Simulation summary

SrLaO4 (Cm), +2.25% biaxial strain in the (100) plane | r²SCAN | lowest optical phonon frequency at Γ (imaginary shown as negative) 97.12 1/cm
VGa2Al8 (C2/m, no. 12) | r²SCAN | principal component of the electric field gradient at the vanadium site 2.32 ×10²¹ V/m² | electric field gradient asymmetry η at the vanadium nucleus 0.47 | V quadrupolar coupling magnitude 2.92 MHz | highest pure quadrupole resonance frequency of vanadium 0.612 MHz | principal component of the electric field gradient at the gallium site 1.20 ×10²¹ V/m² | electric field gradient asymmetry η at the gallium nucleus 0.85
NaLaUS4 (Imma, no. 74) | r2SCAN+rVV10 | local magnetic moment on U 1.90 Bohr magnetons
BaSF (C2/m, no. 12) | r²SCAN | bulk modulus K 48 GPa
VCrB2 (Amm2, no. 38), 3/3 superlattice | PBEsol | D(E) averaged from about 0.4 eV below to about 0.4 eV above E_F 0.525 states/eV per atom
Na2Li2MnO4 (C2/m, no. 12) | r2SCAN+U | formation energy from the elements -1.94 eV atom⁻¹
NpOS (P4/nmm, no. 129) | r²SCAN | average partial charge on neptunium by Bader partitioning 2.32 e | average partial charge on oxygen by Bader partitioning -1.24 e | average partial charge on sulfur by Bader partitioning -1.07 e
ordered CdS0.75Se0.25(0 1 0) (C2/m, no. 12), 9.6 Å thick film | HSE06 (remark: doubtful: it includes the strain energy of another functional's geometry) | γ_surf 0.66 J/m2
HgSnS (P21/m, no. 11), hole transport | HSE06 with spin–orbit coupling | thermoelectric power at 900 K and a carrier density of 1e+18 cm⁻³ 33 uV/K | thermoelectric power at 900 K and a carrier density of 1e+19 cm⁻³ 36 uV/K | thermoelectric power at 900 K and a carrier density of 1e+20 cm⁻³ 63 uV/K | thermoelectric power at 900 K and a carrier density of 1e+21 cm⁻³ 41 uV/K
Y2Ir4CuSi3 (P-4m2) | r²SCAN | 450 nm reflectance 49 % | 550 nm reflectance 53 % | 633 nm reflectance 57 % | 650 nm reflectance 57 %
CuInBi (P63mc, no. 186) | HISS | D(E) averaged from about 0.2 eV below to about 0.2 eV above E_F 0.322 states/eV per atom
RbNaUCl6 (P-31c, no. 163) | r2SCAN+U | fully spin-polarised energy range at the top of the valence band 1.57 eV | opposite-spin conduction band edge above the CBM 0.91 eV
Sc2Ti4Al3N3 (C2/c) | r²SCAN | stiffness coefficient c46 1.1 GPa
1T-hafnium diselenide (P-3m1, no. 164), Sm(Hf) center, growth conditions most conducive to defect formation | r2SCAN+rVV10 with HSE06 band edges | defect formation energy at mid-gap 0.84 eV
BaHoFe4O7 (P1) | r2SCAN+U (remark: 4f levels left out) | hull distance 47 meV/atom | density ρ 5.90 g/cm3 | total magnetic moment without the 4f contribution 1 μB per formula unit
Hf2V3Ru (R-3m, no. 166) | r²SCAN | calculated electronic band gap 0.00 eV